DFT (LDA) gives a sheet of Hf2SiAsTe2 (space group P-4m2) (1 layer) a cleaving energy of 0.25 J/m2.

DFT (r2SCAN) gives ZrIrIn (space group Pnma) a perceptual lightness L* of 76, an a* (CIELAB colour) of 3, a CIE b* of -2 and a CIELAB chroma of 3.

r2SCAN with HSE06 band edges gives an In antisite on the Sc site (In_Sc) in rhombohedral ScInS2 (space group R-3m, rhombohedral) (optimal growth conditions for forming the defect) a defect formation enthalpy with the Fermi energy at midgap of 0.50 eV.

HSE06+D3(BJ) predicts that monoclinic magnesium metastannate (space group P2_1/m, monoclinic) (+3% (001) biaxial strain) has a min. optical phonon freq. at Γ (imag. as negative) of 93.92 cm⁻¹.

DFT (r2SCAN) predicts that Cr2Al3 (space group P4132) has a volume per atom of 14.5 Å3/atom.

DFT-PBEsol gives tetragonal Ag2Cu (space group I4/mcm, tetragonal) a volume per atom of 15.3 Å3/atom.

r2SCAN+rVV10 with HSE06 band edges predicts that a substitutional Cl impurity at the S site (Cl_S) in orthorhombic strontium trisulfide (space group Aea2, orthorhombic) (Wyckoff site 8b, x = 0.14, y = 0.17, z = 0.64) (remark: further charges may be stable) has a zero-phonon transition energy for electron capture by the q = 0 defect of 1.75 eV, a relaxation energy for electron capture in charge state 0 of 0.50 eV, an average phonon energy ⟨ħω⟩ for electron trapping at a defect of charge 0 of 28 meV, a lower bound on the Huang–Rhys factor S for electron capture in charge state 0 of 18.0, a classical ΔE_b for nonradiative electron capture at charge 0 of 0.79 eV and an emission peak energy for radiative electron capture in charge state 0 of 1.25 eV.

hybrid DFT (HSE06) predicts that Ba2CuAgGe6 (space group Amm2) has a volume per atom of 22.1 Å3/atom.